{"formula": "RbBaVS4", "sg": "P21/m, monoclinic", "xc": "r2SCAN+rVV10", "volume of the conventional unit cell (Z = 2) [Å³]": 394.2}
{"formula": "SrAsH", "sg": "R3m, rhombohedral", "xc": "PBEsol", "volume of the conventional unit cell (hexagonal axes) [Å³]": 192.8, "number of formula units Z": 3}
{"formula": "SrAu", "sg": "R-3m, rhombohedral", "xc": "r2SCAN+SOC", "volume of the conventional unit cell (hexagonal axes) [Å³]": 432.6, "number of formula units Z": 6, "volume per atom [Å³]": 36.05}
{"formula": "Ti2RuSi2", "sg": "P4/mbm, tetragonal", "xc": "PET-OMat-S (machine-learned potential)", "volume of the conventional unit cell [Å³]": 147.0, "number of formula units Z": 2}